DFT results

Pd$_4$Rh$_5$Ti$_2$Mg [Pmm2, no. 25], compare: mixture by DFT-LDA => volume in LDA 13.80 Å³ per atom, formation energy in LDA -0.584 eV per atom